PuCd2Ag3O6 (C2/m) by r2SCAN+U -> net moment 0.0 μB/atom